[r²SCAN] La2IrGe3 [Fmmm, orthorhombic]: permittivity at 633 nm (ε1) = 6.3, permittivity at 633 nm (ε2) = 17
[r²SCAN] NaHP2O6 [C2/c, monoclinic]: electron mass (at 24° from c) = 0.54 m_e, electron mass (along b) = 0.58 m_e, electron mass (at 19° from [101]) = 0.59 m_e
[r2SCAN+rVV10 with HSE06 band edges] stannite-type Cu2HgSnTe4, Al_Sn: transition level above valence band (0/-1) = 0.03 eV, transition level below conduction band (0/-1) = 0.36 eV
[DD-RSH-CAM] B1 MgS: calculated band gap = 4.2 eV
[r2SCAN+rVV10] Cs4SiTe4 [P-43n, cubic], at a temperature of 300 K: frequency below which heat is carried in 100 nm grains (50%) = 16 cm-1, frequency below which heat is carried in 100 nm grains (90%) = 35 cm-1
[r²SCAN] Y4BiTe3 [Cmmm, orthorhombic]: volume = 30 Å³ per atom
[r2SCAN+rVV10] Na4BaTe3 [R-3m]: volume = 34 Å³ per atom
[r²SCAN] SrCaRh2In4 [Amm2, orthorhombic]: plasma frequency = 4.44 eV, rms Fermi velocity = 6.20 ×10⁵ m/s, resistivity times mean free path = 16.3 ×10⁻¹⁶ Ω m², lowest plasma frequency = 3.30 eV, highest plasma frequency = 4.96 eV, resistivity times mean free path along best axis = 12.4 ×10⁻¹⁶ Ω m²
[r²SCAN] CaMg12Zn5 [Immm, orthorhombic]: plasma frequency = 4.86 eV, rms Fermi velocity = 6.93 ×10⁵ m/s, resistivity times mean free path = 15.9 ×10⁻¹⁶ Ω m², lowest plasma frequency = 4.78 eV, highest plasma frequency = 4.94 eV, resistivity times mean free path along best axis = 15.9 ×10⁻¹⁶ Ω m²
[HSE06] NaNdPdO3 [C2/m, monoclinic] (remark: 4f levels left out): calculated least direct gap = 2.57 eV
[r²SCAN] Ti6FeNi [I4/mmm]: largest spin moment within a sphere = 1.21 μB
[r²SCAN] MnPd2Au6 [C2/m, monoclinic]: plasma frequency = 5.07 eV, rms Fermi velocity = 7.80 ×10⁵ m/s, resistivity times mean free path = 15.8 ×10⁻¹⁶ Ω m², lowest plasma frequency = 4.78 eV, highest plasma frequency = 5.47 eV, resistivity times mean free path along best axis = 13.4 ×10⁻¹⁶ Ω m²
[r²SCAN] Hf2Ga3 [P4/m, tetragonal]: reflectance (450 nm) = 54 %, reflectance (550 nm) = 52 %, reflectance (633 nm) = 52 %, reflectance (650 nm) = 52 %
[r²SCAN] Sc4In2CN [P-3m1]: resistivity times mean free path along worst axis = 367 ×10⁻¹⁶ Ω m²
[rVV10] VTaCSe2 [P3m1, trigonal]: lowest optical phonon at the zone centre (negative if imaginary) = 100.0 cm⁻¹
[HISS] α-YC2, uniaxially strained by +2% along [110]: lowest optical phonon at the zone centre (negative if imaginary) = 301.1 cm⁻¹
[PBEsol] Fe7Mn [Pmmm, orthorhombic]: longitudinal speed of sound in a polycrystal = 6.648 km/s, transverse speed of sound in a polycrystal = 3.583 km/s, elastic Debye temperature = 539.0 K
[the study of a defect in HSE06 (with r2SCAN's lattice and size correction)] AgCuAl2Te4 [I-4], interstitial H: defect's donor level by HSE06, below the conduction-band bottom = 1.34 eV, defect's acceptor level by HSE06, above the valence-band top = 0.79 eV, defect's deepest level by HSE06, from the nearer band edge = 0.79 eV, formation energy of interstitial H⁺ at the valence-band top, from H2 gas, by HSE06 = 1.19 eV
[r2SCAN+U] CuNiCoO4 [Imma, orthorhombic] (remark: One compound that might be among its lowest competing phases, Cu5Co19O32 (structure by analogy, space group R3m, with 56 atoms in its primitive cell), went uncalculated, so the energy above the hull may be too low): energy above hull = 14 meV/atom
[r2SCAN+rVV10] HgIn6Te4 [P-1, triclinic], (11-2)-oriented surface: work function = 4.1 eV
[r²SCAN] Ti12Al3Sb [Pmmm, orthorhombic]: site moments (Sb) = -0.04 μB
[HSE06 + SOC] BiTeO4 [C2, monoclinic], conduction electrons: Seebeck coefficient at 900 K (doping 1e+18 per cm³) = -692 μV/K, Seebeck coefficient at 900 K (doping 1e+19 per cm³) = -494 μV/K, Seebeck coefficient at 900 K (doping 1e+20 per cm³) = -301 μV/K, Seebeck coefficient at 900 K (doping 1e+21 per cm³) = -128 μV/K
[r2SCAN+rVV10] RbCuAsCl6 [C2]: energy above hull = 86 meV/atom, cohesive energy = 2.89 eV/atom, density = 2.84 g/cm³
[r2SCAN+rVV10] Ba5Bi2P [C2/c], (100) surface, ending in half a plane of Ba over Ba and Bi: work function = 2.1 eV
[r²SCAN] La8Ge5As [I-4]: calculated band gap = 0.0 eV
[r2SCAN+U] Cr2VO5 [I41/amd]: rms displacement along one axis at 0 K (Cr) = 0.038 Å, rms displacement along one axis at 0 K (V) = 0.035 Å, rms displacement along one axis at 0 K (O) = 0.056 Å
[r2SCAN+rVV10 shifted to the HSE06 gap] C3H9Br3P2 [P21/c, monoclinic]: refractive index at long wavelengths = 2.00, electronic permittivity = 4.00, refractive index at 589 nm = 2.09, birefringence at long wavelengths = 0.230, birefringence at 589 nm = 0.298, Abbe number = 13
[r²SCAN] Y2Ni5P3 [Cmc21, orthorhombic]: states at the Fermi level = 0.48 per eV per atom
[r²SCAN] IrAsSe [P213, cubic]: volume = 18 Å³ per atom
[r²SCAN] K3GeO3(NH2) [P-1, triclinic], (001)-oriented surface, outermost layer K, subsurface K and O, from the bulk band edges: surface electron affinity = -0.8 eV
[r2SCAN + SOC] MgGaIO6 [P-31c, trigonal]: valence spin splitting = 0.00 meV, valence spin splitting coefficient α = 0.00 eV Å, conduction spin splitting = 0.00 meV, conduction spin splitting coefficient α = 0.00 eV Å
[optB88-vdW] NbF5 [C2/m, monoclinic]: formation energy = -3.3 eV per atom [experiment: formation enthalpy -1810 kJ/mol (298 K)]